Computed values

With r2SCAN, we obtain for Hf5In3 (space group P4/mmm) a stiffness coefficient c11 of 193 GPa, a stiffness coefficient c12 of 28.8 GPa, a stiffness coefficient c13 of 75.6 GPa, a stiffness coefficient c33 of 166 GPa, a stiffness coefficient c44 of 74.4 GPa and a stiffness coefficient c66 of 15.2 GPa. With LDA, we obtain for Hg2AlBiO6 (space group R3) a computed VBM–CBM gap of 0.00 eV. Calculations on WC on AlN(10-10) with r2SCAN with HSE06 band edges (remark: this method failed its lab check) yield an n-SBH of 2.76 eV and a p-SBH of 2.84 eV. With r2SCAN with HSE06 band edges, we obtain for a LaCu2/ZnSe(110) stack (remark: this method failed its lab check) an n-SBH of 0.54 eV and a p-SBH of 1.76 eV. Calculations on a molybdenum atom occupying a hafnium lattice site in Hf2Fe3Al (space group P6_3/mmc) (1 out of 12) with PBEsol yield a cell parameter a of 4.926 angstrom, a c of 7.957 angstrom, a mean dopant–neighbour distance over the 16 closest atoms of 2.880 angstrom and a volumetric strain based on volume per atom of -0.938 %. Calculations on gallium vacancy diffusion in YTi2Ga4 (space group I4/mmm) (path: the easiest that leads in all three directions) with r2SCAN on a learned potential's paths yield a migration energy for three-dimensional diffusion of 0.97 eV. Calculations on AgScSe2 (space group P-3m1) with r2SCAN yield an energy above the convex hull of 0.0 meV atom⁻¹, a cohesive energy of 4.27 eV/atom and a density of 5.92 g/cm^3. As measured, AgScSe2 (orthorhombic, AgErSe2 type, P212121) has a density of 5.33 g/cm³ (X-ray density). With r2SCAN+U, we obtain for BaCrF5 (space group P2_12_12_1) (at 300 kelvin) an a-axis κ_ph within one 100 nm crystallite of 1.2 W/(m K), a lattice thermal conductivity along the b axis within a single 100 nm grain of 1.1 W/(m K) and a c-axis lattice thermal conductivity of a single 100 nm grain of 1.2 W/(m K). Calculations on Ag2AlBO4 (space group I-4) with r2SCAN with spin–orbit coupling (remark: The undoped crystal's own electrons and holes change the coefficient by 10 μV/K or more up to 10¹⁸ per cm³ at 900 K, and the second set's often at heavier doping and lower temperature too. Those values hang on the gap, and on giving electrons and holes the same relaxation time. r2SCAN usually makes a gap too narrow. HSE06 gives these bands a gap of 2.44 eV; The holes are so heavy that they may hop rather than move in bands, which the calculation assumes) yield an intrinsic electrical conductivity in the a direction divided by the relaxation time at 900 K of 0.0087 ×10¹⁸ per Ω m s and a relaxation-time-normalized electrical conductivity of the undoped crystal parallel to the c axis at 900 K of 0.0073 ×10¹⁸ per Ω m s. With r2SCAN, we obtain for Mg5Ni (space group C2/m) an unscreened plasma energy of the conduction electrons of 5.45 eV, a lowest of the three principal unscreened plasma energies of 5.28 eV, a lowest bulk plasmon energy of 11.52 eV, a LSPR quality factor −ε′/ε″ (λ = 633 nm) of 0.66, a solar energy absorption of an opaque layer of 25 % and a light transmittance τ_v of a 10 nm layer of 16 %. Calculations on CdAl2SnO6 (space group P-3m1) (+2% biaxial strain parallel to (0001), zero out-of-plane strain) with HSE06 yield a computed smallest valence-to-conduction band gap at the same k-point of 0.254 eV. With r2SCAN, we obtain for BiP2O7 (space group P2_1) an EFG V_zz (Bi) of 11.0 ×10²¹ V/m², a Bi quadrupolar asymmetry parameter η_Q of 0.48, a magnitude of e²qQ/h at the Bi site of 113 MHz and a highest ν_NQR(Bi) of 18.4 MHz. Calculations on Ag2AlSn3Ge3 (space group Pmma) (non-spin-polarized) with r2SCAN yield a computed VBM–CBM gap of 0.00 eV. Calculations on HgSnBi2 (space group Fm-3m) (lattice parameters set to CdSnBi2 values) with PBEsol yield a density of electronic states g(E) within roughly 0.2 eV on either side of the Fermi level of 0.643 states/eV per atom and a Fermi-surface average of v_F of 8.373 10⁵ m/s. Calculations on In5AsSb4 (space group R3m) with r2SCAN+SOC yield a formation energy from the elements of -0.26 eV/atom. Calculations on Mn3InC (space group Pm-3m) with r2SCAN (remark: without LO-TO splitting) yield a highest Γ-point phonon frequency of 633 cm^-1.